ScPd$_{15}$Zn$_{4}$ (P4/mmm); r²SCAN; unit-cell volume (Z = 1): 295.4 Å³; volume per atom: 14.77 Å³
TiSn (P$\bar{3}$m1); GGA-PBE; unit-cell volume: 97.55 Å³; number of formula units Z: 2
Hf5Mo (Cmmm); BEEF-vdW; volume of the conventional unit cell: 254.9 Å³; number of formula units Z: 2
C$_{2}$H$_{6}$N$_{8}$O$_{4}$ (P$\bar{1}$); r2SCAN+rVV10; cell volume V: 390.4 Å³; number of atoms in the cell: 40
La4Co2O9 (C2); r2SCAN+U; volume of the unit cell: 393.0 Å³; number of atoms in the cell: 30
β-cristobalite SiO$_{2}$ (I$\bar{4}$2d); PET-OMAD-S (machine-learned potential); cell volume V (Z = 4): 182.9 Å³
SrZnO2 (Pnma); r²SCAN; volume of the unit cell: 220.0 Å³; number of formula units Z: 4
Hf$_{2}$TiN$_{3}$ (I4/mmm); r²SCAN; volume of the unit cell: 132.4 Å³; number of formula units Z: 2
ZrVSi2 (P21/m); PET-MAD-S 1.6 (machine-learned potential); unit cell volume: 122.7 Å³; number of atoms in the cell: 8
ScFeOs2 (Fm-3m); r²SCAN; unit cell volume: 236.0 Å³; number of atoms in the cell: 16
Ca2AuP (Fm-3m); DFT-LDA; volume of the unit cell: 337.8 Å³; number of formula units Z: 4
TiNiSi (F$\bar{4}$3m); GGA-PBEsol; unit cell volume: 167.9 Å³; number of formula units Z: 4; volume per atom: 13.99 Å³
Pr$_{2}$Zn$_{5}$Sn (Cmcm); r²SCAN; conventional cell volume: 669.1 Å³; number of atoms in the cell: 32
Li$_{6}$CSe (P$\bar{6}$m2); PET-MAD-S 1.6 (machine-learned potential); volume of the conventional unit cell (Z = 1): 106.5 Å³
GaC (P$\bar{1}$); r2SCAN+rVV10; cell volume: 1137 Å³; number of formula units Z: 40
YScTa$_{2}$O$_{8}$ (Cm); GGA-PBEsol; unit-cell volume: 309.7 Å³; number of atoms in the cell: 24
PdAuIn$_{2}$ (P$\bar{3}$m1); r²SCAN; unit-cell volume: 85.00 Å³; number of formula units Z: 1; volume per atom: 21.25 Å³
PtSb$_{4}$ (Ccce); DFT-LDA; cell volume (20 atoms): 484.2 Å³
MgIrCu$_{2}$ (P4/mmm); SCAN; volume of the unit cell: 51.68 Å³; number of atoms in the cell: 4
LiGdO2 (P21/m); r²SCAN; volume of the unit cell: 111.3 Å³; number of atoms in the cell: 8; volume per atom: 13.91 Å³
La$_{3}$Pt$_{4}$ (R$\bar{3}$); r²SCAN; volume of the unit cell (hexagonal axes, Z = 6): 980.3 Å³
TaFe$_{4}$Cd (F$\bar{4}$3m); GGA-PBEsol; unit-cell volume: 307.0 Å³; number of atoms in the cell: 24
GeSi$_{8}$C (R3m); GFN1-xTB (tight binding); volume of the conventional unit cell (hexagonal axes, Z = 3): 598.7 Å³; volume per atom: 19.96 Å³
W2PtNi (Pmmm); r²SCAN; conventional cell volume: 57.16 Å³; number of atoms in the cell: 4; volume per atom: 14.29 Å³
SrAl$_{2}$ZrO$_{6}$ (P4/mmm); rigid-ion Morse (force field); cell volume V (Z = 1): 101.7 Å³
ZnTa3Te6 (P6322); r²SCAN; conventional cell volume: 514.2 Å³; number of atoms in the cell: 20
Hg$_{5}$ZnS$_{5}$Te (Cm); r²SCAN; cell volume V (Z = 2): 645.0 Å³; volume per atom: 26.87 Å³
GeSi$_{2}$O$_{6}$ (C2); MACE-MPA-0+D3(BJ) (machine-learned potential); cell volume (18 atoms): 233.7 Å³
hexagonal ZnSe; Stillinger-Weber (force field); unit cell volume: 91.09 Å³; number of formula units Z: 2
InGa$_{3}$BSb$_{5}$ (R3m); GGA-PBEsol; cell volume (hexagonal axes, Z = 3): 824.2 Å³
GeSiN2O (Cm); PET-OMat-S (machine-learned potential); volume of the conventional unit cell (Z = 4): 261.0 Å³
Sc$_{2}$HfN$_{2}$ (Immm); TM; unit cell volume: 138.9 Å³; number of formula units Z: 2